Computed values

formula & space group & system & method & remark & result \\
\hline
BiTaO4 & Pnna & Sn on Bi's site & r2SCAN with HSE06 band edges & further charges may be stable & zero phonon line (electron capture at charge 0) 2.57 eV; relaxation energy (electron capture at charge 0) 1.00 eV; mean phonon energy (electron capture at charge 0) 59 meV; lower bound on the Huang Rhys factor (electron capture at charge 0) 16.9; classical barrier to nonradiative capture (electron capture at charge 0) 0.62 eV; emission peak if radiative (electron capture at charge 0) 1.57 eV \\
NaLiTiF₆ & P312 & - & PBEsol & - & lowest optical phonon at the zone centre (negative if imaginary) 87.58 cm⁻¹; mean electronic relative permittivity 2.395; long-wavelength refractive index (mean over directions) 1.548; birefringence (extraordinary less ordinary index) 0.020 \\
MgHg(SO₄)₂ & C2/m & - & r2SCAN & - & energy above hull 0.0 meV/atom; cohesive energy 4.20 eV/atom; density 4.43 g/cm³; formation energy with spin-orbit coupling -1.632 eV/atom \\
(130)-oriented CNCl surface & Pmmn & - & r2SCAN & - & surface energy 0.0 J/m2 \\
AlNbO4 & F-43m & - & BEEF-vdW & - & energy of formation -2.9 eV/atom \\
SrAlSi & P4/nmm & - & rev-vdW-DF2 & - & volume 24 Å³/atom \\
Y₂BiO₂ & I4/mmm & - & PBEsol & - & shear modulus 38 GPa; Young's modulus 97 GPa \\
Ag₇CuF₁₂ & P1̄ & - & r2SCAN+U & - & electrons per atom (filled shells, Ag 4d) 9.7; band centre from the valence band top (filled shells, Ag 4d) -1.90 eV; electrons per atom (filled shells, Cu 3d) 9.1; band centre from the valence band top (filled shells, Cu 3d) -3.58 eV; electrons per atom (filled shells, F 2p) 5.7; band centre from the valence band top (filled shells, F 2p) -4.00 eV \\
delta-Y₂S₃ & - & - & r2SCAN+rVV10 & - & net moment 0.0 μB/atom \\
La₂CoNiSe₆ & R3̄ & - & HSE06 & - & energy of formation -1.1 eV/atom \\
non-crystalline Se₅₇As₄₃ & - & - & r2SCAN+rVV10 & a learned potential made the glass & harmonic heat capacity (100 K) 0.225 J/(g K); harmonic heat capacity (150 K) 0.269 J/(g K); harmonic heat capacity (200 K) 0.289 J/(g K); harmonic heat capacity (250 K) 0.301 J/(g K); harmonic heat capacity (300 K) 0.307 J/(g K); harmonic heat capacity (400 K) 0.314 J/(g K) \\
Cu₂InGaSe₄ & I4̄2m & - & r2SCAN & - & gap slope with pressure 49.3 meV/GPa; theoretical gap slope with log volume -3.24 eV; theoretical least direct gap slope with log volume -3.24 eV; hydrostatic bulk modulus 65.7 GPa \\
ZnAl2S4 & Fd-3m & holes & r2SCAN + spin-orbit coupling & - & Seebeck coefficient at 900 K (doping 1e+18 per cm³) 788 μV/K; Seebeck coefficient at 900 K (doping 1e+19 per cm³) 590 μV/K; Seebeck coefficient at 900 K (doping 1e+20 per cm³) 391 μV/K; Seebeck coefficient at 900 K (doping 1e+21 per cm³) 194 μV/K \\
C-type Y₂O₃ & - & Al(Y)–Hf(Y) pair & PBE0 & - & binding energy (positive if they attract) (Al_Y(+1) + Hf_Y(+1) → Al_Y–Hf_Y(+2)) -0.02 eV; binding energy (positive if they attract) (Al_Y(0) + Hf_Y(+1) → Al_Y–Hf_Y(+1)) 0.21 eV; binding energy (positive if they attract) (Al_Y(0) + Hf_Y(0) → Al_Y–Hf_Y(0)) 0.36 eV; binding energy (positive if they attract) (Al_Y(-1) + Hf_Y(0) → Al_Y–Hf_Y(-1)) 0.36 eV \\
chalcopyrite Ga₂SbAs & - & Mg(Ga) & DD-RSH-CAM & - & transition level above valence band (0/-1) 0.01 eV; transition level below conduction band (0/-1) 1.19 eV \\
Na₃CeNp₂Te₆ & C2/m & - & r2SCAN+rVV10 shifted to the HSE06 gap & - & refractive index at 589 nm (perpendicular to the ab plane) 2.73; refractive index at 589 nm (along b) 3.04; refractive index at 589 nm (along a) 3.68 \\